orthorhombic La2C2Cl [No. 74] by r2SCAN meta-GGA -> cell volume 414.8 Å³, number of atoms in the cell 20
orthorhombic RbAuPo [No. 51] by r²SCAN+rVV10 -> volume of the conventional unit cell 222.3 Å³, number of atoms in the cell 6
beta-trisilicon tetranitride [No. 176] by GGA-PBE -> conventional cell volume 150.1 Å³, number of formula units Z 2
cubic V2Co9Ni12C6 [No. 225] by GGA-PBE -> unit cell volume 1094 Å³, number of formula units Z 4
rhombohedral KLaPt4 [No. 166] by r²SCAN+rVV10 -> cell volume V (hexagonal axes) 706.7 Å³, number of atoms in the cell 36, volume per atom 19.63 Å³
orthorhombic Swarts reagent (SbF3) [No. 40] by PBE0 -> cell volume V (16 atoms) 285.1 Å³, volume per atom 17.82 Å³
tetragonal Bi2Cu2PuO4S2 [No. 139] by r2SCAN meta-GGA -> volume of the conventional unit cell 339.7 Å³, number of formula units Z 2
rhombohedral TlBi2CuS4 [No. 160] by r2SCAN meta-GGA -> unit cell volume (hexagonal axes, Z = 3) 590.4 Å³
trigonal CuTaS2 [No. 164] by r2SCAN meta-GGA -> unit cell volume (Z = 2) 141.5 Å³, volume per atom 17.69 Å³
thortveitite-type scandium digermanate by HSE06 hybrid DFT -> cell volume V 274.1 Å³, number of atoms in the cell 22
WRuGe2 [Fm-3m] by r²SCAN+D3(BJ)-ATM -> unit cell volume 228.8 Å³, number of formula units Z 4, volume per atom 14.30 Å³
orthorhombic SnZrNb2O8 [No. 25] by GGA-PBEsol -> cell volume V 131.2 Å³, number of atoms in the cell 12